A self-localized electron in KSb [No. 14] was studied in r²SCAN+rVV10 (remark: no self-trapped carrier was found), where its polaron self-trapping energy equals 0.00 eV.
A self-trapped hole (STH) in K₂GeSe₃ [No. 2] was studied in r²SCAN+rVV10, where its polaron self-trapping energy equals 0.38 eV, its level energy relative to the VBM (E − E_VBM) equals 1.29 eV and its lattice distortion energy equals 0.91 eV.
A self-localized electron in CdBeS₂ [No. 122] was studied in r2SCAN (remark: no self-trapped carrier was found), where its polaron self-trapping energy equals 0.00 eV.
A self-localized electron in Zr₂SeS₃ [No. 12] was studied in r²SCAN+rVV10 (remark: no self-trapped carrier was found), where its polaron self-trapping energy equals 0.00 eV.
A self-localized electron in In₂O(PO₄) [No. 2] was studied in r2SCAN (remark: no self-trapped carrier was found), where its polaron self-trapping energy equals 0.00 eV.
Within r²SCAN+rVV10, a self-localized electron in LaInGeS₄ [No. 4] is found to have a polaron self-trapping energy of 0.16 eV, a depth of the level below the bottom of the conduction band of 1.00 eV and a lattice distortion energy of 0.84 eV.
Within r²SCAN+rVV10, a self-trapped hole (STH) in MgCdTeSe [No. 160] (remark: no self-trapped carrier was found) is found to have a polaron self-trapping energy of 0.00 eV.
A self-trapped hole (STH) in InGa₂Sb₃ [No. 9] was studied in r²SCAN+rVV10 (remark: no self-trapped carrier was found), where its polaron self-trapping energy equals 0.00 eV.